Calculated properties

| Formula | Space group | Theory | Result |
|---|---|---|---|
| SrLu2PtO6 | P21 | PBE | unit cell volume (Z = 2) 262.0 Å³ |
| SnGaCa | P6<sub>3</sub>/mmc | r2SCAN | unit cell volume 306.8 Å³; number of atoms in the cell 12; volume per atom 25.57 Å³ |
| cubic BAs | F-43m | PBE | unit cell volume (Z = 4) 114.3 Å³; volume per atom 14.28 Å³ |
| SnCd<sub>2</sub>Pd<sub>3</sub>Gd<sub>3</sub> | Amm2 | HSE06 | unit cell volume (Z = 2) 401.0 Å³ |
| LaNi2Ga | P63/mmc | r2SCAN | unit cell volume (Z = 2) 145.7 Å³ |
| NbPbBaNaO<sub>6</sub> | F-43m | HSE06 | unit cell volume (40 atoms) 554.4 Å³; volume per atom 13.86 Å³ |
| Sn<sub>2</sub>MgO<sub>3</sub> | Cmme | PBE+D3(BJ) | unit cell volume 420.0 Å³; number of atoms in the cell 24 |
| CuAuNa<sub>2</sub>Se<sub>2</sub> | C2/m | r2SCAN+D3(BJ)-ATM | unit cell volume 294.4 Å³; number of formula units Z 2 |
| HgAg<sub>2</sub>GeTe<sub>4</sub> | I-42m | HISS | unit cell volume 510.4 Å³; number of formula units Z 2 |
| MnFeNi2 | Imm2 | PBEsol | unit cell volume (Z = 2) 85.04 Å³ |
| Bi<sub>2</sub>BaO<sub>4</sub>Cl | P4/mmm | r2SCAN+rVV10 | unit cell volume 149.4 Å³; number of atoms in the cell 8 |
| Ni<sub>8</sub>PtFe<sub>2</sub>Mn | Pmm2 | PBEsol | unit cell volume (Z = 1) 133.7 Å³; volume per atom 11.14 Å³ |
| SnSrTe<sub>2</sub> | P4/mmm | r2SCAN | unit cell volume 140.9 Å³; number of atoms in the cell 4 |
| PbInS<sub>3</sub> | P-31m | LDA | unit cell volume 267.2 Å³; number of atoms in the cell 10 |
| SrPb3O6 | R3 | r2SCAN | unit cell volume (hexagonal axes) 453.6 Å³; number of formula units Z 3 |
| Ni<sub>8</sub>Sc<sub>5</sub>B<sub>6</sub>C<sub>7</sub> | I4/mmm | r2SCAN | unit cell volume 522.6 Å³; number of formula units Z 2; volume per atom 10.05 Å³ |